DFT results

formula & space group & case & method & remark & result \\
\hline
BaMnTeO$_{6}$ & P312 & - & r2SCAN meta-GGA & - & Debye average elastic wave velocity (v$_{m}$) 3.27 km/s; maximum speed of sound in any direction 6.54 km/s; slowest speed of sound in any crystal direction 2.32 km/s; polycrystalline acoustic impedance 29.6 MRayl; Cahill minimum thermal conductivity κ$_{min}$ at 300 K 0.95 W/(m·K) \\
B1 MgO & - & B-Ga pair (B$_{\mathrm{Mg}}$–Ga$_{\mathrm{Mg}}$) & PBE0 & B_Mg–Ga_Mg(-2) has rearranged away from the named sites; B_Mg–Ga_Mg(-3) has rearranged away from the named sites; the host may rearrange around B_Mg–Ga_Mg(-3); some electrons of B_Mg–Ga_Mg(-3) may be the host's own & trap level E$_{t}$ − E$_{v}$ (−2/−3) 6.80 eV \\
CdZrF$_{6}$ & Fm$\bar{3}$m & - & r2SCAN meta-GGA & - & bulk-to-shear modulus ratio 3.18; longitudinal sound velocity v$_{L}$ 5.52 km/s; transverse speed of sound 2.60 km/s; average sound velocity 2.92 km/s; Debye temperature θ$_{D}$ 326 K; minimum lattice contribution to the thermal conductivity 0.84 W/(m·K) \\
MgPt$_{2}$Zn$_{2}$Ga$_{2}$ & R$\bar{3}$m & - & r2SCAN meta-GGA & - & plasma frequency 6.83 eV; root mean square (RMS) electron velocity on the Fermi surface 11.4 ×10⁵ m/s; resistivity–mean free path product (ρλ) 12.7 ×10⁻¹⁶ Ω m²; plasma frequency along the direction where it is lowest 3.50 eV; max. plasma freq. 7.98 eV; resistivity–mean free path product along the best axis 9.48 ×10⁻¹⁶ Ω m² \\
Sc$_{6}$CP$_{2}$S$_{3}$ & C2/m & - & r2SCAN meta-GGA & - & volume per atom 17.4 Å3/atom \\
SrCa$_{3}$Te$_{4}$ & Cmmm & native Te interstitial (Te$_{\mathrm{i}}$) & r2SCAN+rVV10 with HSE06 band edges & - & number of unpaired electrons (q = +1) 1; number of unpaired electrons (q = 0) 0.00 \\
Mn$_{5}$Pt$_{6}$Ga & Immm & - & r2SCAN meta-GGA & - & Bader partial charge averaged over Mn sites 0.96 e; Bader partial charge averaged over Pt sites -0.93 e; Bader partial charge averaged over Ga sites 0.77 e \\
Na$_{2}$SrP$_{4}$O$_{12}$ & P4/nbm & T = 600 K & r2SCAN meta-GGA & - & κ$_{L}$,a 1.3 W/(m·K); lattice thermal conductivity κ$_{l}$ in the b direction 1.3 W/(m·K); phonon thermal conductivity parallel to c 1.3 W/(m·K) \\
W$_{4}$Mo$_{3}$ & R$\bar{3}$m & +2.4% equibiaxial strain in (0001) & r2SCAN+SOC & - & volume per atom 16.3 Å3/atom \\
Sr$_{2}$NiAuSn$_{4}$ & Amm2 & - & r2SCAN meta-GGA & - & mean interband ε″ (800–2500 nm) 22 \\
La2Au3Al4Ge & P-4m2 & - & r2SCAN meta-GGA & - & principal EFG component V$_{zz}$ at the La site -5.97 ×10²¹ V/m²; EFG asymmetry parameter η at the La site 0.87; absolute value of eQV_zz/h at the lanthanum nucleus 29.8 MHz; max. NQR freq. (La) 5.85 MHz; principal EFG component V$_{zz}$ at the Ge site -12.5 ×10²¹ V/m²; EFG asymmetry parameter η at the Ge site 0.00 \\
SrAcFe$_{3}$O$_{7}$ & P2$_{1}$ & - & r2SCAN+U & - & G 37 GPa; Young modulus 99 GPa \\